Calculated properties

Nb2SrO5 (P2/m, no. 10)
functional: PET-MAD, harmonic, at constant volume, on a structure that the potential relaxed and DFT didn't
harmonic heat capacity at 298 K by a learned potential: 161.6 J/(mol K)

Ga12Ir6Ba (R-3m, no. 166)
functional: r²SCAN
energy above hull: 1 meV/atom
cohesive energy: 4.68 eV/atom
states at Fermi level: 0.26 per eV per atom
unenhanced Sommerfeld coefficient: 11.8 mJ/(mol K²)
density: 10.76 g/cm³
formation energy with spin-orbit coupling: -0.519 eV/atom

MnCuCaTe3 (P21/m, no. 11)
functional: r²SCAN+rVV10
isochoric heat capacity (50 K): 70.8 J/(mol K)
isochoric heat capacity (100 K): 118.2 J/(mol K)
isochoric heat capacity (200 K): 140.4 J/(mol K)
isochoric heat capacity (298 K): 145.2 J/(mol K)
isochoric heat capacity (600 K): 148.8 J/(mol K)
isochoric heat capacity (1000 K): 149.4 J/(mol K)

W2Nb2Ta (Cmcm, no. 63)
functional: r²SCAN
energy above hull: 23 meV/atom
cohesive energy: 7.40 eV/atom
states at Fermi level: 0.87 per eV per atom
unenhanced Sommerfeld coefficient: 10.30 mJ/(mol K²)
density: 14.32 g/cm³
formation energy with spin-orbit coupling: -0.041 eV/atom

MgCuS2 (P3m1), (11-20) surface, 7.6 Å film
functional: PBEsol+DMFT
electronic heat capacity coefficient γ: 3.576 mJ/(mol K²)

elpasolite YNaCs2F6
functional: r²SCAN
vibrational entropy (50 K): 46 J/(mol K)
vibrational entropy (100 K): 127 J/(mol K)
vibrational entropy (200 K): 254 J/(mol K)
vibrational entropy (298 K): 342 J/(mol K)
vibrational entropy (600 K): 508 J/(mol K)
vibrational entropy (1000 K): 633 J/(mol K)

PtPd9Mg2 (P4/mmm, no. 123)
functional: r²SCAN
energy above hull: 26 meV/atom
cohesive energy: 4.16 eV/atom
states at Fermi level: 1.21 per eV per atom
unenhanced Sommerfeld coefficient: 34.3 mJ/(mol K²)
density: 11.03 g/cm³
formation energy with spin-orbit coupling: -0.325 eV/atom

LaRh2Ge (Cmcm)
functional: r²SCAN
energy above hull: 0.0 meV/atom
cohesive energy: 5.60 eV/atom
states at Fermi level: 0.42 per eV per atom
unenhanced Sommerfeld coefficient: 3.96 mJ/(mol K²)
density: 8.85 g/cm³